Simulation summary

monoclinic NaLi$_3$Be$_2$Te$_3$S (#8)
functional: HISS
remark: doubtful: the cell and its end members may not have kept one structure
excess enthalpy over a mechanical mixture of Cm NaLi$_3$Be$_2$S$_4$ and Cm NaLi$_3$Be$_2$Te$_4$: 11.46 meV/atom